Computed values

DFT (PBEsol) gives AlBN$_{2}$ (space group No. 156) a conventional cell volume of 32.84 Å³ and a number of atoms in the cell of 4.

SevenNet-l3i5 (machine-learned potential) gives Ga$_{8}$PdPt$_{3}$ (space group No. 221) a conventional cell volume (Z = 1) of 217.0 Å³ and a volume per atom of 18.08 Å³.

r²SCAN+rVV10 gives TiW$_{2}$ (space group No. 227) a conventional cell volume (24 atoms) of 408.8 Å³.

r²SCAN+SOC gives Br$_{2}$ClF$_{4}$ILi$_{4}$ (space group No. 38) a conventional cell volume of 434.1 Å³ and a number of atoms in the cell of 24.

revPBE+D3(BJ) predicts that Ga2TeSe (space group R3m) has a conventional cell volume (hexagonal axes) of 318.2 Å³, a number of formula units Z of 3 and a volume per atom of 26.52 Å³.

r2SCAN meta-GGA predicts that Al$_{3}$InLa$_{4}$Zn$_{4}$ (space group No. 6) has a conventional cell volume of 284.1 Å³ and a number of atoms in the cell of 12.

HSE06 hybrid DFT predicts that CsRbZn2Bi2 (space group P4mm) has a conventional cell volume (6 atoms) of 211.6 Å³.

r2SCAN meta-GGA gives Al$_{3}$Pd$_{7}$ (space group No. 12) a conventional cell volume (Z = 2) of 288.4 Å³ and a volume per atom of 14.42 Å³.